Calculated properties

* Sc2Fe12P7 (space group Pm): r2SCAN meta-GGA volume of the conventional unit cell 256.8 Å³, number of atoms in the cell 21
* La5AgSi3 (space group P-62m): r2SCAN meta-GGA unit cell volume (18 atoms) 503.6 Å³
* In2B2P3As (space group R3m): HISS unit cell volume (hexagonal axes) 441.6 Å³, number of formula units Z 3, volume per atom 18.40 Å³
* thortveitite-type lutetium disilicate: MACE-MPA-0 (machine-learned potential) volume of the conventional unit cell 280.1 Å³, number of atoms in the cell 22
* zirconium orthogermanate (ZrGeO4) (space group Pmn21): DFT (PBEsol) cell volume 133.0 Å³, number of formula units Z 2
* AgH4C2N3Se2 (space group P21/c): SevenNet-0+D3(BJ) (machine-learned potential) cell volume 639.0 Å³, number of atoms in the cell 48
* famatinite Cu3SbS4: vdW-DF2 cell volume V (16 atoms) 363.1 Å³
* InBPSb (space group P3m1): DFT-LDA volume of the conventional unit cell 84.73 Å³, number of atoms in the cell 4, volume per atom 21.18 Å³
* KAgMn2Br6 (space group C2/c): r2SCAN+U+rVV10 conventional cell volume (40 atoms) 1268 Å³
* Y3GaN (space group Pm-3m): vdW-DF2 unit cell volume (Z = 1) 112.6 Å³
* TiNi2Si (space group Fm-3m): MACE-MPA-0 (machine-learned potential) unit cell volume (Z = 4) 192.8 Å³
* orthorhombic Ag2SO4 (space group Fddd): RPBE unit cell volume 1034 Å³, number of formula units Z 8
* Au4Sn5 (space group R3m): r2SCAN+rVV10 unit cell volume (hexagonal axes) 629.4 Å³, number of atoms in the cell 27
* MgCoNi3O8 (space group R-3m): CHGNet 0.3.0 (machine-learned potential) unit cell volume (hexagonal axes) 418.4 Å³, number of atoms in the cell 39
* Ca2CdI6 (space group P-31m): HSE06+D3 unit cell volume (Z = 1) 365.9 Å³, volume per atom 40.66 Å³
* Rb2CdGeTe4 (space group I-42m): HSE06 hybrid DFT conventional cell volume (Z = 2) 588.6 Å³
* CSi3 (space group P-4m2): DFT (PBE) unit cell volume (4 atoms) 60.41 Å³
* Cu2MgTe2 (space group P-3m1): r2SCAN+rVV10 volume of the conventional unit cell (5 atoms) 107.4 Å³
* Cs3RbTl2F6 (space group C2/m): r2SCAN meta-GGA unit cell volume 584.6 Å³, number of formula units Z 2
* GdAg3Cl6 (space group R-3): PBE+U cell volume (hexagonal axes) 792.0 Å³, number of atoms in the cell 30
* Re2CoOs4Ir (space group Amm2): r2SCAN meta-GGA unit cell volume 219.2 Å³, number of atoms in the cell 16, volume per atom 13.70 Å³
* ScAg2Zn (space group Fm-3m): r2SCAN meta-GGA conventional cell volume (16 atoms) 278.3 Å³
* Sr2LaPaO6 (space group P21/c): r2SCAN meta-GGA unit cell volume (20 atoms) 331.4 Å³
* InBP2 (space group P3m1): PET-OMat-S (machine-learned potential) unit cell volume (8 atoms) 144.9 Å³
* SnSi6C7 (space group I-4m2): DFT (PBEsol) unit cell volume 309.0 Å³, number of formula units Z 2, volume per atom 11.03 Å³
* In2B2P3Sb (space group R3m): DFT (PBEsol) unit cell volume (hexagonal axes) 474.8 Å³, number of atoms in the cell 24, volume per atom 19.79 Å³
* Pb2ZnS2Se (space group P3m1): PET-OMAD-S (machine-learned potential) unit cell volume 137.4 Å³, number of formula units Z 1, volume per atom 22.90 Å³
* GaLu3O6 (space group R3): DFT (PBE) volume of the conventional unit cell (hexagonal axes) 389.0 Å³, number of formula units Z 3, volume per atom 12.97 Å³
* Hf8Ti4OsRu3 (space group I4/mmm): SevenNet-l3i5 (machine-learned potential) unit cell volume 586.1 Å³, number of formula units Z 2, volume per atom 18.31 Å³
* CaBi2S3O (space group Cm): SevenNet-0 (machine-learned potential) conventional cell volume (Z = 2) 358.1 Å³
* Na7Li2Ca3O4 (space group P-3m1): r2SCAN meta-GGA volume of the unit cell 343.2 Å³, number of atoms in the cell 16
* YRhH3 (space group Pm-3m): DFT (PBE) cell volume V (5 atoms) 49.10 Å³